Computed values

Compound	Symmetry	Theory	Sizes of spin moments (with spin-orbit coupling, U) [μB]	Sizes of spin moments (with spin-orbit coupling, Np) [μB]	Net spin moment (with spin-orbit coupling) [μB per formula unit]
Rb2UNp2Te6	C2/m, no. 12	r²SCAN+rVV10	2.18	3.63	9.67